Within hybrid DFT (HSE06), SrNi(SO4)2 (R-3) is found to have a max abs(m) in Ni atomic spheres of 1.76 μB.